DFT results

- Na2PaS3 in C2/m: DFT (r2SCAN) abs(m_spin) on Pa (SOC) 0.84 Bohr magnetons
- CoTa3 in No. 223: DFT (r2SCAN) abs(m_spin) on Co (SOC) 0.98 Bohr magnetons
- VTa2Ra3O9 in No. 164: r2SCAN+U abs(m_spin) on V (SOC) 2.20 Bohr magnetons
- CuPbAs2O7 in No. 14: DFT (r2SCAN) abs(m_spin) on Cu (SOC) 0.70 Bohr magnetons
- RuICl2 in No. 63: r2SCAN+rVV10 abs(m_spin) on Ru (SOC) 0.18 Bohr magnetons, total spin mag. moment incl. SO coupling 0.31 μB per formula unit
- PuLiCsTe3 in No. 63: r2SCAN+rVV10 abs(m_spin) on Pu (SOC) 4.29 Bohr magnetons
- Np3InNa4S8 in No. 166: DFT (r2SCAN) abs(m_spin) on Np (SOC) 3.46 Bohr magnetons, total spin mag. moment incl. SO coupling 11.50 μB per formula unit
- TlCuBr5 in C2/c: r2SCAN+rVV10 abs(m_spin) on Cu (SOC) 0.28 Bohr magnetons
- Pt2EuSi2 in No. 129: DFT (r2SCAN) abs(m_spin) on Eu (SOC) 6.66 Bohr magnetons
- LiTlRuCl6 in P312: r2SCAN+rVV10 abs(m_spin) on Ru (SOC) 1.26 Bohr magnetons
- PuYLi2O6 in No. 148: DFT (r2SCAN) abs(m_spin) on Pu (SOC) 1.07 Bohr magnetons
- MnMg2Tl3Cl9 in No. 164: r2SCAN+U+rVV10 abs(m_spin) on Mn (SOC) 4.46 Bohr magnetons
- SnAuU in No. 194: DFT (r2SCAN) abs(m_spin) on U (SOC) 2.67 Bohr magnetons
- Ba2CeTaO6 in C2/m: r2SCAN+U abs(m_spin) on Ce (SOC) 0.92 Bohr magnetons, total spin mag. moment incl. SO coupling 0.99 μB per formula unit
- Pu2CS in No. 166: DFT (r2SCAN) abs(m_spin) on Pu (SOC) 4.14 Bohr magnetons, abs(m_spin) on C (SOC) 0.34 Bohr magnetons
- La2PuTaN5 in Cmc21: DFT (r2SCAN) abs(m_spin) on Pu (SOC) 3.41 Bohr magnetons, total spin mag. moment incl. SO coupling 3.84 μB per formula unit